DFT results

In1 Mn2 Ti1 (space group P4/mmm, #123)
functional: rSCAN
remark: doubtful
magnetic moment per atom: 0.89 μ_B/atom

H1 I2 Nd1 (space group P6$_3$/mmc, #194), applied [11$\bar{2}$0]–[0001] shear of +2.25%
functional: HSE06+D3(BJ)
magnetic moment per atom: 0.75 μ_B/atom

Cr1 Cs1 O6 U1 (space group P2$_1$/c, #14)
functional: r²SCAN+U
magnetic moment per atom: 0.00 μ_B/atom

Am1 Bi1 (space group R$\bar{3}$m, #166)
functional: HSE06
magnetic moment per atom: 0.00 μ_B/atom

As1 O6 Tl1 V1 (space group C2, #5)
functional: r²SCAN
magnetic moment per atom: 0.00 μ_B/atom

Co1 Ni4 Si3 Y2 (space group P$\bar{4}$m2, #115), +2% strain along [100], no Poisson relaxation
functional: SOGGA
magnetic moment per atom: 0.22 μ_B/atom

Sc3Ru2Fe (space group Cmmm)
functional: HSE06
magnetic moment per atom: 0.35 μ_B/atom

Ag37 Pb2 (space group P$\bar{3}$, #147)
functional: r²SCAN
magnetic moment per atom: 0.00 μ_B/atom

Br8 H2 Tc1 Tl1 (space group C2/m, #12)
functional: r²SCAN+rVV10
magnetic moment per atom: 0.00 μ_B/atom

Co6 Pd1 (space group C2/m, #12)
functional: r²SCAN-L
magnetic moment per atom: 1.50 μ_B/atom

Mn1 Te4 Ti1 (space group P$\bar{3}$m1, #164)
functional: r²SCAN+rVV10
magnetic moment per atom: 0.52 μ_B/atom

Ag6RuCl12 (space group R-3)
functional: r²SCAN+rVV10
magnetic moment per atom: 0.10 μ_B/atom